{"compound": "SrSiF₆", "space_group": "R-3m, rhombohedral", "method": "r2SCAN+rVV10", "density [g/cm³]": 4.18, "energy above competing phases [meV/atom]": -131, "cohesive energy [eV/atom]": 5.37}
{"compound": "Mg2CaCl6", "system": "sheet", "method": "GGA-PBEsol", "computed band gap [eV]": 5.50}
{"compound": "TaRhAl₂", "space_group": "P4/mmm, tetragonal", "method": "GGA-PBEsol", "formation energy [eV per atom]": -0.46}
{"compound": "cubic SrF₂", "system": "-1.5% (110) biaxial strain", "method": "r²SCAN", "hole mass (harmonic mean over directions) [m_e]": 2.168}
{"compound": "InGa₃TeSe₃", "space_group": "P3m1, trigonal", "system": "P on the Se site (P_{Se}) (site 2 of 3), 1 of 12 replaced", "method": "PBE0", "computed widest gap near the Fermi level [eV]": 0.501, "computed gap between filled and empty levels [eV]": 0.000}
{"compound": "TiCoNi2Al2", "space_group": "Amm2", "method": "MACE-MPA-0 (machine-learned potential)", "lowest optical phonon at the zone centre (negative if imaginary) [cm⁻¹]": 19.47}
{"compound": "wurtzite MgSe", "system": "-1% (0001) biaxial strain", "method": "PET-OMat-S+D3(BJ) (machine-learned potential)", "volume [Å³ per atom]": 25.6}
{"compound": "LiBr3·2H2O", "space_group": "P2/m", "method": "r2SCAN+rVV10", "remark": "without LO-TO splitting", "highest zone-center phonon frequency [cm⁻¹]": 3700}
{"compound": "KGaO2", "space_group": "Ima2", "method": "r²SCAN", "net magnetic moment [μB per atom]": 0.00}
{"compound": "Ge, doped with 10^19.95 cm⁻³ Ga, grown at 900 °C", "method": "VASP (PBEsol with hybrid band edges)", "log10 of the holes per cm³": 19.95, "acceptor level [eV]": 0.00817, "log10 of the compensating charge per cm³": 13.03, "supersaturation [eV]": -0.491}
{"compound": "monoclinic HfO₂", "experiment": "band gap 6.0 eV (monoclinic, approximate)", "method": "HSE03", "computed band gap [eV]": 5.34}
{"compound": "K₂CS₃", "space_group": "C2/c, monoclinic", "method": "r²SCAN", "net magnetic moment [μB per atom]": 0.00}
{"compound": "Co₂PtNiSi₄", "space_group": "Pm, monoclinic", "method": "DFT-LDA", "formation energy [eV per atom]": -0.68}
{"compound": "Sr₂MnSiO₆", "space_group": "P2₁/m, monoclinic", "method": "r2SCAN+U", "density [g/cm³]": 4.51, "energy above competing phases [meV/atom]": 69}
{"compound": "HgPdSe₂", "space_group": "C2/m, monoclinic", "method": "HSE", "computed least direct gap [eV]": 1.84}
{"compound": "tavorite-type LiNi(SO₄)F", "method": "r²SCAN", "largest atomic moment [μB]": 1.69, "magnetisation [T]": 0.00, "lead of parallel spins over the best other order [meV per magnetic atom]": -11}
{"compound": "ordered Sb₂Se₀.₅Te₂.₅", "space_group": "P2/m, monoclinic", "system": "two-dimensional (2D) nanosheet, 3-layer", "method": "r2SCAN+D3(BJ)", "remark": "doubtful", "cleavage energy [J/m²]": 0.30}
{"compound": "Nd2O3", "space_group": "P-3m1", "experiment": "density 7.42 g/cm³ (A)", "method": "r2SCAN+rVV10", "density [g/cm³]": 7.29, "energy above competing phases [meV/atom]": -457}
{"compound": "NaV₃(BO₃)₂(CO₃)₂", "space_group": "P-1, triclinic", "method": "r²SCAN", "net magnetic moment [μB per atom]": 0.30}
{"compound": "SrSnN2", "space_group": "Pbca", "method": "HSE", "computed least direct gap [eV]": 2.28}
{"compound": "Hf₂Ge", "space_group": "I4/mcm, tetragonal", "system": "+2.4% biaxial strain in (001), no Poisson relaxation", "method": "GGA-PBE", "remark": "doubtful: the k-mesh, or the interpolation on it, may be too coarse", "density of states within about 0.2 eV of the Fermi level [states/eV per atom]": 0.320}
{"compound": "ordered Zn₀.₅Hg₀.₅Se", "space_group": "P-4m2, tetragonal", "method": "r²SCAN", "hole mass (harmonic mean over directions) [m_e]": 0.110}
{"compound": "ZnBe2O3", "space_group": "Imm2", "system": "(100) surface", "method": "r²SCAN", "surface energy [J/m²]": 1.18}
{"compound": "CsCo2As2", "space_group": "I4/mmm", "method": "r²SCAN", "bulk modulus [GPa]": 53}
{"compound": "NiTa2O6", "space_group": "P42/mnm", "method": "GGA-PBE", "net magnetic moment [μB per atom]": 0.00}
{"compound": "Lu₃ScS₂Br₄", "space_group": "P3m1, trigonal", "method": "r2SCAN+rVV10", "computed band gap [eV]": 0.00}
{"compound": "Ca₃BN₃", "space_group": "P4/mmm, tetragonal", "system": "-3.6% (001) biaxial strain", "method": "GGA-PBE", "lowest optical phonon at the zone centre (negative if imaginary) [cm⁻¹]": 106.8}
{"compound": "Ni₂ZnSn", "space_group": "Fm-3m, cubic", "method": "GGA-PBE", "density [g/cm³]": 8.97, "energy above competing phases [meV/atom]": 69, "cohesive energy [eV/atom]": 3.63, "states at Fermi level [per eV per atom]": 0.46}
{"compound": "ordered Cs₀.₅Rb₀.₅Au", "space_group": "Fm-3m, cubic", "method": "r2SCAN+rVV10", "volume [Å³ per atom]": 34.9}
{"compound": "ScTiCl₆", "space_group": "P-1, triclinic", "system": "without spin polarization", "method": "r2SCAN+rVV10", "computed least direct gap [eV]": 1.00}
{"compound": "L11 PtCu", "system": "uniaxially strained by +3% along [0001]", "method": "SevenNet-0 (machine-learned potential)", "volume [Å³ per atom]": 14.2}
{"compound": "MnP-type ZrTe", "space_group": "Pnma, orthorhombic", "method": "r²SCAN", "density [g/cm³]": 7.33, "energy above competing phases [meV/atom]": 25, "cohesive energy [eV/atom]": 4.99, "states at Fermi level [per eV per atom]": 0.37}